Simulation summary

Q: What does r2SCAN+D3(BJ) give for YVGe (#129)?
A: The unit cell volume is 114.6 Å³ and the number of atoms in the cell is 6.

Q: What does CHGNet 0.3.0 (machine-learned potential) give for diindium trioxide (In$_{2}$O$_{3}$) (#12)?
A: The conventional cell volume (Z = 4) is 275.7 Å³.

Q: What does r2SCAN+D3(BJ) give for zinc telluride (ZnTe) (#136)?
A: The unit cell volume is 236.2 Å³ and the number of formula units Z is 4.

Task: estimate the r²SCAN result for MgZr4N5 (Immm).
Answer: volume of the conventional unit cell 235.5 Å³ and number of atoms in the cell 20

Q: What does r2SCAN+rVV10 give for KNaTlCl3 (P21/m)?
A: The conventional cell volume is 380.2 Å³ and the number of atoms in the cell is 12.

Task: estimate the rigid-ion Morse (force field) result for akimotoite (MgSiO3) (R-3).
Answer: conventional cell volume (hexagonal axes) 277.7 Å³ and number of atoms in the cell 30

Task: estimate the GFN1-xTB (tight binding) result for Ga$_{4}$AlAs$_{5}$ (#8).
Answer: volume of the unit cell 471.2 Å³ and number of formula units Z 2

Q: What does r²SCAN give for LaSc$_{3}$S$_{4}$ (#221)?
A: The unit cell volume (Z = 1) is 161.4 Å³.

Q: What does HSEsol give for BaMg$_{4}$GeSb$_{2}$ (#166)?
A: The unit cell volume (hexagonal axes, Z = 3) is 663.4 Å³ and the volume per atom is 27.64 Å³.

Task: estimate the r²SCAN result for K$_{2}$SnSe$_{3}$ (#14).
Answer: unit cell volume (24 atoms) 850.3 Å³

Q: What does HSE06 give for Na9Ta2VTe12 (P3m1)?
A: The cell volume is 768.0 Å³ and the number of formula units Z is 1.

Task: estimate the PBE result for SrFBr (P63/mmc).
Answer: conventional cell volume 142.4 Å³ and number of atoms in the cell 6

Q: What does EAM (force field) give for Pt2Cu4Al (R3m)?
A: The volume of the unit cell (hexagonal axes, 21 atoms) is 283.2 Å³.

Task: estimate the r²SCAN result for PaTe (#166).
Answer: volume of the conventional unit cell (hexagonal axes) 180.5 Å³ and number of formula units Z 3

Task: estimate the r2SCAN+rVV10 result for Ca$_{3}$SnTe$_{4}$ (#166).
Answer: unit cell volume (hexagonal axes, Z = 3) 774.0 Å³

Q: What does Stillinger-Weber (force field) give for ordered CdS$_{0.5}$Se$_{0.5}$ (#26)?
A: The unit cell volume (8 atoms) is 209.8 Å³.

Q: What does SCAN give for TaVMoCu (#216)?
A: The unit-cell volume (Z = 4) is 235.7 Å³.

Q: What does r²SCAN give for Cu2SnSiP4 (I-4)?
A: The unit cell volume is 308.6 Å³ and the number of formula units Z is 2.

Task: estimate the r²SCAN result for ZrSi$_{2}$O$_{6}$ (#15).
Answer: conventional cell volume (36 atoms) 462.2 Å³ and volume per atom 12.84 Å³

Q: What does SevenNet-l3i5+D3(BJ) (machine-learned potential) give for ScSbS$_{2}$F$_{2}$ (#31)?
A: The unit cell volume is 240.0 Å³ and the number of formula units Z is 2.

Q: What does r²SCAN give for Pm$_{3}$CO$_{2}$ (#15)?
A: The unit cell volume is 395.3 Å³, the number of formula units Z is 4 and the volume per atom is 16.47 Å³.

Q: What does r²SCAN give for CdZn$_{4}$O$_{5}$ (#160)?
A: The unit cell volume (hexagonal axes) is 377.7 Å³ and the number of formula units Z is 3.

Task: estimate the PET-OMAD-S (machine-learned potential) result for Mg3Zn2Te5 (I-4m2).
Answer: unit cell volume 622.5 Å³ and number of formula units Z 2

Q: What does r²SCAN give for AuCd$_{3}$ (#221)?
A: The unit cell volume is 78.92 Å³ and the number of formula units Z is 1.